Computed values

Compound; Space group; Functional; Result
Hf2Ti4BiSb; P-1, triclinic; r²SCAN; "unit-cell volume (Z = 2) 319.0 Å³; volume per atom 19.94 Å³"
SrTiInSi2; Cmc21; r²SCAN; "unit-cell volume 470.2 Å³; number of atoms in the cell 20"
IrNbMoO6; P42nm; r2SCAN+rVV10; unit-cell volume (Z = 2) 200.3 Å³
boron subphosphide (B6P); R-3m, rhombohedral; r²SCAN; "unit-cell volume (hexagonal axes, Z = 6) 366.2 Å³; volume per atom 8.720 Å³"
WTe2; P-6m2; rVV10; "unit-cell volume (Z = 3) 246.5 Å³; volume per atom 27.39 Å³"
Al2NP; Pmc2_1, orthorhombic; PBE+D4; "unit-cell volume 117.0 Å³; number of formula units Z 2"
Ta2TiNi6Al3; Immm, orthorhombic; EAM (force field); "unit-cell volume 331.3 Å³; number of atoms in the cell 24"
In3PAs2; I-4m2; LDA; unit-cell volume (Z = 2) 320.5 Å³